Computed values

| formula | space group | theory | result |
|---|---|---|---|
| rhombohedral ZnPbSe2 | R3m, rhombohedral | DFT-LDA | volume of the unit cell (hexagonal axes) 307.6 Å³; number of formula units Z 3 |
| orthorhombic WMoO6 | Cmm2, orthorhombic | DFT (PBEsol) | unit cell volume 446.1 Å³; number of formula units Z 4 |
| triclinic C5H4P2O3Te2 | P-1, triclinic | HSE06+D3(BJ) | conventional cell volume (32 atoms) 480.8 Å³ |
| rutile germanium(IV) oxide | - | rigid-ion Morse (force field) | unit cell volume 56.42 Å³; number of formula units Z 2; volume per atom 9.404 Å³ |
| zinc-blende cadmium(II) telluride | F-43m, cubic | DFT-LDA | volume of the conventional unit cell (8 atoms) 268.4 Å³ |
| orthorhombic InCuCoGd6 | Immm, orthorhombic | DFT (r2SCAN) | cell volume (Z = 4) 971.3 Å³ |
| Ga3Al3NP5 | Pmm2 | DFT-LDA | volume of the unit cell (Z = 1) 220.6 Å³; volume per atom 18.38 Å³ |
| Rh3Bi2Se2 | C2/m | DFT (PBEsol) | volume of the conventional unit cell 568.1 Å³; number of atoms in the cell 28 |
| monoclinic Al3Ag2 | C2/m, monoclinic | DFT (PBE) | unit cell volume (Z = 2) 172.2 Å³ |
| monoclinic W2ZnMgO8 | P2, monoclinic | DFT (PBE) | cell volume V 136.4 Å³; number of formula units Z 1 |
| rhombohedral W2ZnLa2Ba2O12 | R-3, rhombohedral | CHGNet 0.3.0 (machine-learned potential) | unit cell volume (hexagonal axes) 807.8 Å³; number of formula units Z 3 |
| cubic In5Mg3Ir4 | P-43m, cubic | DFT (PBEsol) | unit-cell volume 246.1 Å³; number of formula units Z 1 |